DFT results

Task: estimate the r²SCAN+SOC result for tetragonal Ir$_2$VAl (P4/mmm).
Answer: magnetic anisotropy constant 1.61 MJ/m³ and magnetic anisotropy energy 0.55 meV per magnetic atom

Q: What does r²SCAN+SOC give for CrNiIr2 (Pmmm)?
A: The magnetic anisotropy constant is 4.88 MJ/m³, the magnetic anisotropy energy is 0.79 meV per magnetic atom and the spin magnetisation is 0.19 T.

Q: What does r²SCAN+SOC give for monoclinic MnGa$_2$O$_4$ (C2/m)?
A: The magnetic anisotropy constant is 0.079 MJ/m³ and the magnetic anisotropy energy is 0.037 meV per magnetic atom.
Measurements on MnGa2O4 (spinel, Fd-3m) find a magnetic anisotropy constant of -0.0041 MJ/m³ (antiferromagnetic state, derived from spin-reorientation field).

Task: estimate the r²SCAN+SOC result for tetragonal MnRh$_4$Al$_5$ (P4/mmm).
Answer: magnetic anisotropy constant 0.40 MJ/m³, magnetic anisotropy energy 0.33 meV per magnetic atom, magnetic anisotropy field 4.1 T, magnetic hardness parameter 2.86, bound on the energy product 12 kJ/m³ and spin magnetisation 0.25 T

Task: estimate the r²SCAN+SOC result for hexagonal V$_4$GeC$_2$Sb (P$\bar{6}$m2).
Answer: magnetic anisotropy constant 0.16 MJ/m³, magnetic anisotropy energy 0.051 meV per magnetic atom and spin magnetisation 0.11 T

Q: What does r²SCAN+SOC give for tetragonal ScZr$_2$TiBi$_2$ (I4mm)?
A: The magnetic anisotropy constant is 0.39 MJ/m³ and the magnetic anisotropy energy is 0.35 meV per magnetic atom.

Q: What does r²SCAN+SOC give for trigonal LaCr(PO$_4$)$_2$ (P$\bar{3}$)?
A: The magnetic anisotropy constant is -0.057 MJ/m³, the magnetic anisotropy energy is -0.051 meV per magnetic atom and the spin magnetisation is 0.24 T.

Q: What does r²SCAN+SOC give for rhombohedral Ca$_2$NiIr (R3m)?
A: The magnetic anisotropy constant is -1.16 MJ/m³ and the magnetic anisotropy energy is -0.38 meV per magnetic atom.

Task: estimate the r²SCAN+SOC result for Fe6BC (Pmc21).
Answer: magnetic anisotropy constant 0.49 MJ/m³, magnetic anisotropy energy 0.040 meV per magnetic atom, magnetic anisotropy field 0.59 T, magnetic hardness parameter 0.37, bound on the energy product 714 kJ/m³ and spin magnetisation 2.11 T

Q: What does r²SCAN+SOC give for trigonal Mn$_3$Si$_2$Te$_6$ (P$\bar{3}$1c)?
A: The magnetic anisotropy constant is -0.86 MJ/m³, the magnetic anisotropy energy is -0.54 meV per magnetic atom and the spin magnetisation is 0.19 T.

Task: estimate the r²SCAN+SOC result for orthorhombic Ti$_4$VCo$_3$ (Pmmm).
Answer: magnetic anisotropy constant 0.14 MJ/m³ and magnetic anisotropy energy 0.025 meV per magnetic atom

Q: What does r²SCAN+SOC give for Na2MnSn2S6 (C2/m)?
A: The magnetic anisotropy constant is 0.016 MJ/m³ and the magnetic anisotropy energy is 0.025 meV per magnetic atom.